formula; space group; system; experiment; theory; remark; result
Au; No. 139; -; "Au (Fm-3m): cohesive energy 368 kJ/mol (heat of sublimation), Sommerfeld coefficient 0.7 mJ/(mol K²) (low-temperature specific heat); Au (fc cubic, Fm-3m): density 19.3 g/cm³ (293 K)"; r2SCAN meta-GGA; -; "energy above the convex hull 9 meV per atom; cohesive energy per atom 3.41 eV per atom; total DOS at the Fermi energy 0.27 per eV per atom; bare linear specific-heat coefficient γ_b 0.63 mJ/(mol K²); crystallographic density D_x 18.45 g/cc; heat of formation with spin-orbit effects included 0.010 eV per atom"
Rh₂GaAl₈; No. 12; -; -; r2SCAN meta-GGA; -; "energy above the convex hull 50 meV per atom; cohesive energy per atom 4.32 eV per atom; total DOS at the Fermi energy 0.24 per eV per atom; bare linear specific-heat coefficient γ_b 6.2 mJ/(mol K²); crystallographic density D_x 4.81 g/cc"
Pu₅Os₃; No. 140; -; density 17.48 g/cm³ (W5Si3 type, X-ray density); r2SCAN meta-GGA; -; "energy above the convex hull 16 meV per atom; cohesive energy per atom 5.21 eV per atom; total DOS at the Fermi energy 1.59 per eV per atom; bare linear specific-heat coefficient γ_b 30.00 mJ/(mol K²); crystallographic density D_x 16.95 g/cc; heat of formation with spin-orbit effects included -0.179 eV per atom"
K₂LiInBi₂; No. 72; -; -; r2SCAN+rVV10; -; "phonon entropy S_ph(50 K) 52.8 J/(mol K); phonon entropy S_ph(100 K) 120.6 J/(mol K); phonon entropy S_ph(200 K) 210.6 J/(mol K); phonon entropy S_ph(298 K) 267.0 J/(mol K); phonon entropy S_ph(600 K) 370.2 J/(mol K); phonon entropy S_ph(1000 K) 445.8 J/(mol K)"
MnNiSi; Pnma; -; -; r2SCAN meta-GGA; -; "phonon entropy S_ph(50 K) 2.7 J/(mol K); phonon entropy S_ph(100 K) 15.9 J/(mol K); phonon entropy S_ph(200 K) 46.8 J/(mol K); phonon entropy S_ph(298 K) 71.1 J/(mol K); phonon entropy S_ph(600 K) 119.7 J/(mol K); phonon entropy S_ph(1000 K) 156.9 J/(mol K)"
RhSi₂; No. 225; -; -; DFT (PBEsol); -; "mean coefficient of linear thermal expansion at T = 300 K 7.353 ×10⁻⁶ K⁻¹; Grüneisen constant γ at 300 K 1.574; molar heat capacity at constant pressure and 300 K 67.62 J/(mol K); entropy at 298.15 K 77.97 J/(mol K)"
V₂GaAl₂; No. 15; -; -; r2SCAN meta-GGA; -; "cohesive energy per atom 4.11 eV per atom; total DOS at the Fermi energy 0.43 per eV per atom; bare linear specific-heat coefficient γ_b 5.05 mJ/(mol K²); crystallographic density D_x 5.10 g/cc"
MnCo₈; No. 139; -; -; r2SCAN meta-GGA; -; "energy above the convex hull 44 meV per atom; cohesive energy per atom 4.57 eV per atom; total DOS at the Fermi energy 0.59 per eV per atom; bare linear specific-heat coefficient γ_b 12.42 mJ/(mol K²); crystallographic density D_x 8.71 g/cc"
Zr₂GaAl₅; No. 55; -; -; r2SCAN meta-GGA; -; "energy above the convex hull 37 meV per atom; cohesive energy per atom 4.52 eV per atom; total DOS at the Fermi energy 0.44 per eV per atom; bare linear specific-heat coefficient γ_b 8.24 mJ/(mol K²); crystallographic density D_x 4.73 g/cc"
NiSeCl; No. 59; -; -; r2SCAN+rVV10; -; "energy above the convex hull 117 meV per atom; cohesive energy per atom 3.60 eV per atom; total DOS at the Fermi energy 0.32 per eV per atom; bare linear specific-heat coefficient γ_b 2.28 mJ/(mol K²); crystallographic density D_x 5.00 g/cc"
Sc₂MgPd₄In; No. 123; -; -; r2SCAN meta-GGA; -; "energy above the convex hull 4 meV per atom; cohesive energy per atom 4.42 eV per atom; total DOS at the Fermi energy 0.53 per eV per atom; bare linear specific-heat coefficient γ_b 10.00 mJ/(mol K²); crystallographic density D_x 7.93 g/cc"
MnCu₄In; No. 186; -; -; r2SCAN meta-GGA; -; "energy above the convex hull 0.0 meV per atom; cohesive energy per atom 3.60 eV per atom; total DOS at the Fermi energy 0.27 per eV per atom; bare linear specific-heat coefficient γ_b 3.78 mJ/(mol K²); crystallographic density D_x 8.55 g/cc"
Sn₃As₂Te₆; No. 147; -; -; r2SCAN+rVV10; -; "energy above the convex hull 105 meV per atom; cohesive energy per atom 2.92 eV per atom; total DOS at the Fermi energy 0.07 per eV per atom; bare linear specific-heat coefficient γ_b 1.9 mJ/(mol K²); crystallographic density D_x 5.82 g/cc; heat of formation with spin-orbit effects included -0.050 eV per atom"
MgRhZn; No. 139; -; -; PBEsol+DMFT; -; electronic specific heat coefficient 3.132 mJ/(mol K²)
Ir₂AgGa₂; No. 127; -; -; r2SCAN meta-GGA; -; "energy above the convex hull 82 meV per atom; cohesive energy per atom 4.83 eV per atom; total DOS at the Fermi energy 0.39 per eV per atom; bare linear specific-heat coefficient γ_b 4.60 mJ/(mol K²); crystallographic density D_x 13.76 g/cc; heat of formation with spin-orbit effects included -0.253 eV per atom"
Si₄₆.₅N₅₃.₅ glass (2.68 g/cm3); -; -; -; r2SCAN+rVV10; a learned potential made the glass; "vibrational entropy at 300 K 1.31 k_B per atom; zero point energy E_ZP 103 meV per atom"
NaAlW₂O₈; No. 15; -; -; r2SCAN meta-GGA; -; "phonon entropy S_ph(50 K) 25 J/(mol K); phonon entropy S_ph(100 K) 76 J/(mol K); phonon entropy S_ph(200 K) 173 J/(mol K); phonon entropy S_ph(298 K) 252 J/(mol K); phonon entropy S_ph(600 K) 424 J/(mol K); phonon entropy S_ph(1000 K) 566 J/(mol K)"
YTiIrZn; No. 216; using the YScIrZn cell parameters; -; PBEsol+DMFT; -; electronic specific heat coefficient 9.776 mJ/(mol K²)
amorphous Si49Y30B21 oxide; -; -; -; r2SCAN+rVV10; a learned potential made the glass; "vibrational entropy at 300 K 1.90 k_B per atom; zero point energy E_ZP 97.0 meV per atom"
rock-salt ScS; -; -; -; r2SCAN meta-GGA; -; "mean coefficient of linear thermal expansion at T = 300 K 12.35 ×10⁻⁶ K⁻¹; Grüneisen constant γ at 300 K 1.859; molar heat capacity at constant pressure and 300 K 46.48 J/(mol K); entropy at 298.15 K 52.96 J/(mol K)"
Ba4Pt3Ag; Pmm2; -; -; r2SCAN meta-GGA; -; "energy above the convex hull 31 meV per atom; cohesive energy per atom 4.22 eV per atom; total DOS at the Fermi energy 0.31 per eV per atom; bare linear specific-heat coefficient γ_b 5.84 mJ/(mol K²); crystallographic density D_x 8.34 g/cc; heat of formation with spin-orbit effects included -0.666 eV per atom"
ErIr₃B₂; No. 191; -; ErIr3B2 (C2/m): density 16.16 g/cm³ (calculated from unit cell, X-ray diffraction); r2SCAN meta-GGA; 4f levels left out; "energy above the convex hull 5 meV per atom; total DOS at the Fermi energy 0.30 per eV per atom; bare linear specific-heat coefficient γ_b 4.20 mJ/(mol K²); crystallographic density D_x 16.01 g/cc; heat of formation with spin-orbit effects included -0.751 eV per atom"
Ni₂AgIn₂; No. 127; -; -; r2SCAN meta-GGA; -; "energy above the convex hull 105 meV per atom; cohesive energy per atom 3.47 eV per atom; total DOS at the Fermi energy 0.44 per eV per atom; bare linear specific-heat coefficient γ_b 5.20 mJ/(mol K²); crystallographic density D_x 9.46 g/cc"
Sr₂Cu₄Ge₃Sb; No. 115; -; -; r2SCAN meta-GGA; -; "energy above the convex hull 91 meV per atom; cohesive energy per atom 3.70 eV per atom; total DOS at the Fermi energy 0.39 per eV per atom; bare linear specific-heat coefficient γ_b 9.1 mJ/(mol K²); crystallographic density D_x 6.58 g/cc; heat of formation with spin-orbit effects included -0.366 eV per atom"